First-principles data

The (001) surface of TiVO4 (space group Pmma) (9.4 Å film) was studied in PBEsol+DMFT, where its Sommerfeld coefficient equals 107.64 mJ/(mol K²).
Within r²SCAN, Cu3NbS2Te2 (space group Cmm2) is found to have an average linear CTE at 300 K of 13.52 10⁻⁶/K, a Grüneisen constant γ at 300 K of 0.969, a Cp (300 K) of 187.92 J/(mol K) and an entropy at 298.15 K of 276.96 J/(mol K).
Within r2SCAN+rVV10, ZnInAlTe4 (space group I-4) is found to have a heat capacity at constant volume (50 K) of 77.7 J/(mol K), a heat capacity at constant volume (100 K) of 126.0 J/(mol K), a heat capacity at constant volume (200 K) of 157.5 J/(mol K), a heat capacity at constant volume (298 K) of 166.6 J/(mol K), a heat capacity at constant volume (600 K) of 172.2 J/(mol K) and a heat capacity at constant volume (1000 K) of 173.6 J/(mol K).
Ti4Te5S (space group C2/m) was studied in r²SCAN, where its distance to the convex hull equals 78 meV/atom, its E_coh equals 4.24 eV atom⁻¹, its total DOS at the Fermi energy equals 0.39 per eV per atom, its bare Sommerfeld coefficient equals 9.3 mJ/(mol K²), its volumetric mass density equals 6.07 g cm⁻³ and its energy of formation including the spin-orbit interaction equals -0.929 eV atom⁻¹.
Within PBEsol+DMFT, Ti2TaSi3 (space group Pmmm) is found to have a Sommerfeld coefficient of 9.636 mJ/(mol K²).
Within PBEsol, silver bismuth ditelluride (AgBiTe2) (space group R-3m) is found to have a softest optical mode frequency at q = 0 (negative if unstable) of 62.21 cm⁻¹, an average linear CTE at 300 K of 18.47 10⁻⁶/K, a Grüneisen constant γ at 300 K of 2.238, a Cp (300 K) of 102.76 J/(mol K) and an entropy at 298.15 K of 206.84 J/(mol K). Measurements on AgBiTe2 (phase not stated) find a linear thermal expansion coefficient of 20 10⁻⁶/K (above 120 C, intermediate phase).
Within PBEsol+DMFT, Nb4Fe5Ge (space group P4/mmm) is found to have a Sommerfeld coefficient of 102.7 mJ/(mol K²).
FeNiPtCu (space group I-4m2) was studied in r²SCAN, where its distance to the convex hull equals 9 meV/atom, its E_coh equals 4.93 eV atom⁻¹, its total DOS at the Fermi energy equals 0.43 per eV per atom, its bare Sommerfeld coefficient equals 4.08 mJ/(mol K²), its volumetric mass density equals 12.45 g cm⁻³ and its energy of formation including the spin-orbit interaction equals -0.199 eV atom⁻¹.
Within PBEsol+DMFT, Cd2SnCuO4 (space group Imm2) (remark: doubtful: the result may have an error that comes from the set-up or the analysis) is found to have a Sommerfeld coefficient of 6.888 mJ/(mol K²).
Within r²SCAN, Ag2RhGa (space group P4/mmm) is found to have a distance to the convex hull of 231 meV/atom, an E_coh of 3.64 eV atom⁻¹, a total DOS at the Fermi energy of 0.21 per eV per atom, a bare Sommerfeld coefficient of 2.00 mJ/(mol K²) and a volumetric mass density of 10.38 g cm⁻³.
a-HZO (Hf:Zr = 53:47) was studied in r2SCAN+rVV10 (remark: a learned potential made the glass), where its phonon entropy at 300 K equals 2.36 k_B per atom and its zero-point energy (ZPE) equals 67.8 meV/atom.
Within r²SCAN, CrPd3 (space group I4/mmm) is found to have a distance to the convex hull of 7 meV/atom, an E_coh of 4.10 eV atom⁻¹, a total DOS at the Fermi energy of 1.27 per eV per atom, a bare Sommerfeld coefficient of 11.96 mJ/(mol K²) and a volumetric mass density of 10.45 g cm⁻³.
IrRuNi2Si2 (space group P4mm) was studied in PBEsol+DMFT, where its Sommerfeld coefficient equals 16.674 mJ/(mol K²).
Within first-order quasi-harmonic phonons in HSE06 (with r2SCAN's k-mesh correction), PrVO4 (space group I41/amd) is found to have a B_Reuss at 300 K from HSE06 of 112.7 GPa, an average linear CTE (300–1000 K, HSE06) of 5.3 10⁻⁶/K, an average linear thermal expansion coefficient at 300 K (HSE06) of 4.4 10⁻⁶/K, a HSE06-calculated mean Grüneisen constant at 300 K of 0.73, a heat capacity at constant pressure at 300 K by HSE06 of 112.2 J/(mol K) and a (∂P/∂T)_V at 300 K (HSE06) of 1.52 MPa/K.
Within r2SCAN, harmonic, CuAl2-type Zr2Ni is found to have an upper-to-lower edge frequency ratio of the lowest phonon band gap (r2SCAN, 1 if no gap) of 1, an E_ZPE (r2SCAN) of 26.6 meV/atom and a vibrational entropy S_vib at 298 K (r2SCAN) of 108.6 J/(mol K).
CsCl-type RuSi (space group Pm-3m) (-2.4% uniaxial strain along [111]) was studied in PBEsol+DMFT, where its Sommerfeld coefficient equals 0.524 mJ/(mol K²).
Within PET-OMat, harmonic, at constant volume, on a structure that the potential relaxed and DFT didn't, BaCuFeO3 (space group P4/nmm) is found to have a MLIP harmonic C_V(298 K) of 126.6 J/(mol K).
Within r²SCAN, Mg2MnGa3 (space group Cmcm) is found to have a distance to the convex hull of 0.0 meV/atom, an E_coh of 2.73 eV atom⁻¹, a total DOS at the Fermi energy of 0.32 per eV per atom, a bare Sommerfeld coefficient of 4.56 mJ/(mol K²) and a volumetric mass density of 5.11 g cm⁻³.
Within r²SCAN, Nb2NiP (space group P21/m) is found to have a distance to the convex hull of 0.0 meV/atom, an E_coh of 6.02 eV atom⁻¹, a total DOS at the Fermi energy of 0.53 per eV per atom, a bare Sommerfeld coefficient of 5.00 mJ/(mol K²) and a volumetric mass density of 7.91 g cm⁻³.
Within r²SCAN, RbNa2NbO4 (space group I-42m) is found to have a vib. entropy (50 K) of 21.6 J/(mol K), a vib. entropy (100 K) of 68.0 J/(mol K), a vib. entropy (200 K) of 149.6 J/(mol K), a vib. entropy (298 K) of 211.2 J/(mol K), a vib. entropy (600 K) of 335.2 J/(mol K) and a vib. entropy (1000 K) of 433.6 J/(mol K).
MnNi9Ga2 (space group P4/mmm) was studied in r²SCAN, where its distance to the convex hull equals 6 meV/atom, its E_coh equals 4.48 eV atom⁻¹, its total DOS at the Fermi energy equals 0.57 per eV per atom, its bare Sommerfeld coefficient equals 16.1 mJ/(mol K²) and its volumetric mass density equals 9.00 g cm⁻³.
Within r²SCAN, Ti2NbRh3 (space group P4/mmm) is found to have a distance to the convex hull of 32 meV/atom, an E_coh of 6.05 eV atom⁻¹, a total DOS at the Fermi energy of 1.03 per eV per atom, a bare Sommerfeld coefficient of 14.58 mJ/(mol K²) and a volumetric mass density of 9.16 g cm⁻³.
Within r²SCAN, amorphous Zr-Ni alloy (35 at.% Ni, balance Zr) (remark: a learned potential made the glass) is found to have a D(E_F) of 0.97 per eV per atom and a γ_band of 2.8 ×10⁻⁴ k_B/K per atom.
ordered BeSiAs0.5P1.5 (space group C2) was studied in r²SCAN, where its vib. entropy (50 K) equals 2.8 J/(mol K), its vib. entropy (100 K) equals 14.4 J/(mol K), its vib. entropy (200 K) equals 43.6 J/(mol K), its vib. entropy (298 K) equals 70.8 J/(mol K), its vib. entropy (600 K) equals 130.8 J/(mol K) and its vib. entropy (1000 K) equals 179.6 J/(mol K).
Mg5(BO3)3F (space group Pnma) was studied in r²SCAN, where its heat capacity at constant volume (50 K) equals 13 J/(mol K), its heat capacity at constant volume (100 K) equals 79 J/(mol K), its heat capacity at constant volume (200 K) equals 209 J/(mol K), its heat capacity at constant volume (298 K) equals 286 J/(mol K), its heat capacity at constant volume (600 K) equals 385 J/(mol K) and its heat capacity at constant volume (1000 K) equals 423 J/(mol K).
Ca3Al2Si2 (space group Immm) was studied in r²SCAN, where its vib. entropy (50 K) equals 12.6 J/(mol K), its vib. entropy (100 K) equals 56.7 J/(mol K), its vib. entropy (200 K) equals 140.7 J/(mol K), its vib. entropy (298 K) equals 201.6 J/(mol K), its vib. entropy (600 K) equals 317.1 J/(mol K) and its vib. entropy (1000 K) equals 405.3 J/(mol K).
ordered RhPdSb0.5As0.5 (space group P4mm) was studied in r²SCAN, where its distance to the convex hull equals 23 meV/atom, its E_coh equals 4.55 eV atom⁻¹, its total DOS at the Fermi energy equals 0.14 per eV per atom, its bare Sommerfeld coefficient equals 0.99 mJ/(mol K²), its volumetric mass density equals 10.27 g cm⁻³ and its energy of formation including the spin-orbit interaction equals -0.463 eV atom⁻¹.
Within r2SCAN+rVV10, harmonic, at constant volume, NaInTe2 (space group I4/mcm) is found to have a C_V(298 K) from r2SCAN harmonic phonons of 97.6 J/(mol K).
Cu3Se2Cl2 (space group I213) was studied in PBEsol+DMFT, where its Sommerfeld coefficient equals 13.867 mJ/(mol K²).
Within r²SCAN, Ti3Ni12Ga (space group P-6m2) is found to have a distance to the convex hull of 10 meV/atom, an E_coh of 4.96 eV atom⁻¹, a total DOS at the Fermi energy of 0.52 per eV per atom, a bare Sommerfeld coefficient of 19.7 mJ/(mol K²) and a volumetric mass density of 8.43 g cm⁻³.
Within r²SCAN, Ni4InSb12 (space group Im-3) is found to have a distance to the convex hull of 62 meV/atom, an E_coh of 3.14 eV atom⁻¹, a total DOS at the Fermi energy of 0.54 per eV per atom, a bare Sommerfeld coefficient of 21.4 mJ/(mol K²), a volumetric mass density of 7.59 g cm⁻³ and an energy of formation including the spin-orbit interaction of -0.100 eV atom⁻¹.
LaRh2Ge (space group Cmcm) was studied in r²SCAN, where its distance to the convex hull equals 0.0 meV/atom, its E_coh equals 5.60 eV atom⁻¹, its total DOS at the Fermi energy equals 0.42 per eV per atom, its bare Sommerfeld coefficient equals 3.96 mJ/(mol K²) and its volumetric mass density equals 8.85 g cm⁻³.